Calculated properties

formula & space group & functional & result \\
\hline
NbWS4 & Cm & GFN1-xTB (tight binding) & cell volume V (12 atoms) 195.7 Å³ \\
Sr$_2$OPo & P4/nmm, no. 129 & HSE06 & cell volume V (8 atoms) 225.4 Å³ \\
LuAuSn & F-43m & r2SCAN & cell volume V 287.9 Å³; number of formula units Z 4 \\
La$_4$PdAg & P4/mcc, no. 124 & r2SCAN & cell volume V 366.8 Å³; number of atoms in the cell 12; volume per atom 30.57 Å³ \\